First-principles data

MnZrCl6 (R-3); r2SCAN+U+rVV10; energy above hull: 23 meV/atom; density: 3.11 g/cm³
thorium selenite (Pna2₁); r²SCAN; energy above hull: 5 meV/atom; cohesive energy: 5.08 eV/atom; density: 5.95 g/cm³; formation energy with spin-orbit coupling: -1.965 eV/atom
K₂SnCl₂F₄ (I4/mmm); r²SCAN; energy above hull: 0.0 meV/atom; cohesive energy: 3.81 eV/atom; density: 2.73 g/cm³; formation energy with spin-orbit coupling: -2.572 eV/atom
CdH₂Se₂O₈ (P2₁/c); r²SCAN; energy above hull: 11 meV/atom; cohesive energy: 3.44 eV/atom; density: 3.75 g/cm³